* Al2BiSbTe4 (P2/m), at 3 GPa: SCAN density of states within about 0.2 eV of the Fermi level 0.439 states/eV per atom
* cubic Nb(110)/cubic Cu15Si4(110) interface: r2SCAN+rVV10 work of separation 3.84 J/m², shortest distance across 2.53 Å, contact potential 0.00542 eV
* amorphous La58Si42 oxide: DFT-r2SCAN (remark: a learned potential made the glass) formation energy -3.423 eV/atom
* Mg2CrTiN4 (P2/m): DFT-r2SCAN magnetisation 0.31 T, spin polarisation at Fermi level 100 %
* Sc3MoC3 (Cmcm): DFT-r2SCAN colour CIELAB (L*) 70, colour CIELAB (a*) 3, colour CIELAB (b*) 4, colour CIELAB (C*) 5
* CaIr2As2 (I4/mmm), at the lattice parameters of SrIr2As2: PET-MAD-S 1.6 (machine-learned potential) lowest optical phonon at the zone centre (negative if imaginary) 82.69 cm⁻¹
* CsCO2N6 (P2_1/c): DFT-r2SCAN formation energy -0.01 eV per atom
* Rb2ZnP2Se6 (P-1), neutral zinc vacancy defect (VZn), calculated in a cell of 44 atoms: N12-SX theoretical widest gap near the Fermi level 2.354 eV, theoretical gap between filled and empty levels 2.354 eV